Simulation summary

We ran r2SCAN meta-GGA on InAgLa2 (space group #123) and found that its bare intraband plasma frequency ħω_p is 3.62 eV, its minimum unscreened plasma energy over polarizations is 3.50 eV, its first (lowest) plasmon energy is 10.94 eV, its −ε1/ε2 at 633 nm is 0.25, its solar-weighted absorptance of an optically thick sample is 41 % and its T_lum (film thickness 10 nm) is 28 %.